Calculated properties

Compound  Symmetry  Method  Result
TlBa2O4  I4/mmm  r2SCAN meta-GGA  cell volume (14 atoms) 249.1 Å³; volume per atom 17.79 Å³
CaY$_2$Ag$_2$O$_5$ (calcium yttrium silver oxide)  R$\bar{3}$m  r2SCAN meta-GGA  cell volume (hexagonal axes) 441.0 Å³; number of formula units Z 3; volume per atom 14.70 Å³